{"formula": "Mn(SO4)2", "sg": "R3", "xc": "r2SCAN+U", "shear modulus [GPa]": 37.4, "E [GPa]": 89.9, "Poisson's coefficient ν": 0.20, "ρ [g cm⁻³]": 3.07, "hydrostatic bulk modulus [GPa]": 50.1, "A^U": 0.42}
{"formula": "PbGe3SSe3", "sg": "Cm", "case": "-0.75% axial strain in the [010] direction", "xc": "r²SCAN", "E_strain [meV/atom]": 0.214, "applied uniaxial stress (σ > 0 for tension) [GPa]": -0.367}
{"formula": "YMnFeSi2(100) surface", "sg": "I-4m2", "case": "7.7 Å thick", "xc": "LDA", "work function Φ [eV]": 4.41}
{"formula": "KTi3Si2O(PO4)6", "sg": "P-31c", "xc": "r2SCAN+U", "nearest-neighbour bond length d(P–O) [Å]": 1.52, "nearest-neighbour bond length d(Si–O) [Å]": 1.59, "nearest-neighbour bond length d(Ti–O) [Å]": 1.93, "nearest-neighbour bond length d(K–O) [Å]": 3.09}
{"formula": "ZrNi2B2", "sg": "Cmc21", "xc": "r²SCAN", "intensity reflection coefficient at 450 nm [%]": 46, "intensity reflection coefficient at 550 nm [%]": 55, "intensity reflection coefficient at 633 nm [%]": 57, "intensity reflection coefficient at 650 nm [%]": 57}
{"formula": "Y5Ge2B8", "sg": "P4/mbm", "xc": "r²SCAN", "bulk modulus B0 [GPa]": 127}
{"formula": "MgTi2Mo", "sg": "P4/mmm", "xc": "HSE06", "C13 [GPa]": 66.07, "C33 [GPa]": 102.5, "C44 [GPa]": 7.44, "isotropic Poisson ratio (VRH)": 0.391, "isotropic aggregate VP [km s⁻¹]": 5.105, "transverse wave speed cT in a polycrystalline solid [km s⁻¹]": 2.157}
{"formula": "Ge7S2Te5", "sg": "Cm", "case": "Bi substituting for Te (site 3 of 5), 1 in 15", "xc": "mBEEF", "remark": "doubtful: it includes the strain energy of another functional's geometry", "substitution energy [eV]": 1.10}
{"formula": "C2H6MgO6", "sg": "Pbca", "xc": "r2SCAN+rVV10", "average QTAIM charge of Mg [e]": 1.78, "average QTAIM charge of H [e]": 0.46, "average QTAIM charge of C [e]": 1.70, "average QTAIM charge of O [e]": -1.32}
{"formula": "ScHfPdCu", "sg": "F-43m", "xc": "r²SCAN", "theoretical VBM–CBM gap [eV]": 0.00}
{"formula": "cubic Laves phase PuNi2", "sg": "Fd-3m", "xc": "r²SCAN", "intensity reflection coefficient at 450 nm [%]": 56, "intensity reflection coefficient at 550 nm [%]": 55, "intensity reflection coefficient at 633 nm [%]": 62, "intensity reflection coefficient at 650 nm [%]": 63}
{"formula": "Bi2AsTe(0001) surface", "sg": "R-3m", "case": "outermost layer half a plane of Te, subsurface Bi", "xc": "r2SCAN+rVV10", "work function Φ [eV]": 4.49}
{"formula": "Mg2Ga2SeS4", "sg": "P-3m1", "case": "Fe_{Mg}, in the growth regime where the defect forms most readily", "xc": "r2SCAN+rVV10 with HSE06 band edges", "E_form (EF at midgap) [eV]": 0.24}
{"formula": "NbNi2Zn3(101) surface", "sg": "P4/mmm", "case": "10.9 Å thick", "xc": "LDA", "work function Φ [eV]": 4.38}
{"formula": "delta1-LiZnPO4", "xc": "r²SCAN", "E_f [eV/atom]": -2.33}
{"formula": "Na2PbMgF6", "sg": "R3", "xc": "HSE06", "theoretical VBM–CBM gap [eV]": 6.15}
{"formula": "Pb4CGe3", "sg": "P-4m2", "xc": "PBEsol", "E_f [eV/atom]": 0.68}
{"formula": "Mg12Zn2In5", "sg": "C2/m", "xc": "r²SCAN", "unscreened plasma frequency [eV]": 4.61, "root mean square (RMS) electron velocity on the Fermi surface [×10⁵ m/s]": 7.06, "λ × ρ0 [×10⁻¹⁶ Ω m²]": 17.7, "min. plasma freq. [eV]": 3.93, "largest principal value of ωp [eV]": 5.41, "resistivity scaling figure of merit ρλ for the best axis [×10⁻¹⁶ Ω m²]": 13.5}
{"formula": "CaY3Te3I2", "sg": "P3m1", "xc": "r2SCAN+rVV10", "width of the transparency window above the lowest plasmon [eV]": 0.00, "width of the hyperbolic energy window [eV]": 0.50, "CIE 1976 a,b chroma": 17, "CIELAB L*": 34, "CIELAB red–green component": 15, "CIELAB yellow-blue coordinate b*": -7}
{"formula": "Sc6NiGa5", "sg": "Cmmm", "xc": "r²SCAN", "shear modulus [GPa]": 42.0, "E [GPa]": 109, "Poisson's coefficient ν": 0.30, "ρ [g cm⁻³]": 5.15, "hydrostatic bulk modulus [GPa]": 88.5, "A^U": 2.8}
{"formula": "CoBeB3", "sg": "Pmn2_1", "xc": "PBEsol", "magnetic moment [μB/atom]": 0.00}
{"formula": "AuO", "sg": "P2_1/c", "case": "neutral v_{O}, O-rich", "xc": "r²SCAN", "energy of formation [eV]": 1.80}
{"formula": "HMnCl3", "case": "sheet", "xc": "PBEsol", "highest spin moment of any atom [μ_B]": 4.433}
{"formula": "Pd5GaAl2", "sg": "Pbam", "xc": "r²SCAN", "V/N [Å3/atom]": 14.4}
{"formula": "Ti3V2Co2B12", "sg": "Immm", "xc": "r²SCAN", "V/N [Å3/atom]": 8.1}
{"formula": "Ca3DySb3", "sg": "Cc", "xc": "r2SCAN+rVV10", "CBM effective mass [mₑ]": 1.30}
{"formula": "Y5Ga2B8", "sg": "P4/mbm", "xc": "r²SCAN", "Fermi-level density of states [per eV per atom]": 0.41}
{"formula": "K2AgSb3O9", "sg": "Pn-3", "case": "v_{Sb}", "xc": "DD-RSH-CAM", "charge-state transition level (1+/0) referenced to the VBM [eV]": 1.09, "charge-state transition level (1+/0) under the CBM [eV]": 3.82, "charge-state transition level (2-/3-) referenced to the VBM [eV]": 4.57, "charge-state transition level (2-/3-) under the CBM [eV]": 0.33}
{"formula": "BaHfN2(001)/MgGeP2(001) interface", "xc": "r2SCAN+rVV10", "d_min (film–substrate) [Å]": 1.72}
{"formula": "Ca5B3O9F", "sg": "Cm", "xc": "MVS", "theoretical direct band gap [eV]": 5.220}
{"formula": "La3BeSbS7", "sg": "P6_3", "xc": "r2SCAN shifted to the HSE06 gap", "real part of the refractive index at 589 nm with the electric field perpendicular to c": 2.93, "nc(589 nm)": 2.94}
{"formula": "PdPt2Zn", "sg": "P2_1/m", "xc": "r²SCAN", "Fermi-level density of states [per eV per atom]": 0.74}